First-principles data

Q: What does r2SCAN+U give for MnNb3O8 in Cm?
A: The elastic constant (C46) is 2.2 GPa.

Task: estimate the r2SCAN+rVV10 result for KRe2O4F7 in P2/c.
Answer: elastic constant (C44) 13.7 GPa, elastic constant (C55) 18.3 GPa, elastic constant (C66) 16.1 GPa, elastic constant (C15) 3.0 GPa, elastic constant (C25) 0.1 GPa and elastic constant (C35) -0.2 GPa

Task: estimate the r2SCAN result for Y3Mg3CuZnAl in P-6.
Answer: elastic constant (C11) 99.4 GPa, elastic constant (C12) 29.1 GPa, elastic constant (C13) 55.3 GPa, elastic constant (C33) 71.0 GPa and elastic constant (C44) 61.3 GPa

Q: What does r2SCAN+rVV10 give for Na2PtBr6 in R-3?
A: The elastic constant (C11) is 36.0 GPa, the elastic constant (C12) is 13.6 GPa, the elastic constant (C13) is 10.0 GPa, the elastic constant (C33) is 21.4 GPa, the elastic constant (C44) is 9.2 GPa and the elastic constant (C14) is 0.6 GPa.

Task: estimate the r2SCAN+rVV10 result for Hf(SeO3)2 in R3.
Answer: elastic constant (C11) 87.8 GPa, elastic constant (C12) 22.8 GPa, elastic constant (C13) 12.8 GPa, elastic constant (C33) 30.3 GPa, elastic constant (C44) 15.2 GPa and elastic constant (C14) 4.0 GPa

Q: What does r2SCAN give for Ti4MoC5 in R-3m?
A: The elastic constant (C11) is 561 GPa, the elastic constant (C12) is 133 GPa, the elastic constant (C13) is 152 GPa, the elastic constant (C33) is 542 GPa, the elastic constant (C44) is 207 GPa and the elastic constant (C14) is 15.7 GPa.

Task: estimate the r2SCAN result for Co3Si4 in C2/m.
Answer: elastic constant (C46) 14.1 GPa

Task: estimate the r2SCAN result for RuIrF6 in R-3.
Answer: elastic constant (C11) 94.0 GPa, elastic constant (C12) 26.0 GPa, elastic constant (C13) 54.2 GPa, elastic constant (C33) 96.4 GPa, elastic constant (C44) 57.0 GPa and elastic constant (C14) -28.3 GPa

Task: estimate the r2SCAN+U result for FeSbO2F2 in C2/c.
Answer: elastic constant (C11) 224 GPa, elastic constant (C12) 47.5 GPa, elastic constant (C13) 34.1 GPa, elastic constant (C22) 104 GPa, elastic constant (C23) 37.1 GPa and elastic constant (C33) 119 GPa

Task: estimate the r2SCAN result for Cu2HgO4 in I41/amd.
Answer: elastic constant (C11) 176 GPa, elastic constant (C12) 36.8 GPa, elastic constant (C13) 40.4 GPa, elastic constant (C33) 67.5 GPa, elastic constant (C44) 16.6 GPa and elastic constant (C66) 1.3 GPa

Task: estimate the r2SCAN result for Sr2PtInO6 in P21/c.
Answer: elastic constant (C11) 221 GPa, elastic constant (C12) 134 GPa, elastic constant (C13) 122 GPa, elastic constant (C22) 210 GPa, elastic constant (C23) 106 GPa and elastic constant (C33) 247 GPa

Q: What does r2SCAN+U give for CaLaMnNbO6 in Pc?
A: The elastic constant (C44) is 50.2 GPa, the elastic constant (C55) is 59.6 GPa, the elastic constant (C66) is 34.6 GPa, the elastic constant (C15) is -7.5 GPa, the elastic constant (C25) is 4.4 GPa and the elastic constant (C35) is 11.9 GPa.

Task: estimate the r2SCAN+rVV10 result for ordered Mg0.5Cd0.5Te in Pmn21.
Answer: elastic constant (C11) 58.8 GPa, elastic constant (C12) 33.7 GPa, elastic constant (C13) 28.3 GPa, elastic constant (C22) 57.4 GPa, elastic constant (C23) 27.5 GPa and elastic constant (C33) 67.6 GPa

Q: What does r2SCAN give for BaAgInGa2 in Imm2?
A: The elastic constant (C11) is 88.6 GPa, the elastic constant (C12) is 22.7 GPa, the elastic constant (C13) is 39.4 GPa, the elastic constant (C22) is 80.9 GPa, the elastic constant (C23) is 45.5 GPa and the elastic constant (C33) is 82.9 GPa.

Task: estimate the r2SCAN+rVV10 result for C2H18F6N8O2Si in P-1.
Answer: elastic constant (C24) -0.1 GPa, elastic constant (C25) 3.3 GPa, elastic constant (C26) 0.1 GPa, elastic constant (C34) -7.0 GPa, elastic constant (C35) -6.4 GPa and elastic constant (C36) -0.7 GPa

Q: What does r2SCAN give for Y2CO in C2/c?
A: The elastic constant (C46) is 1.8 GPa.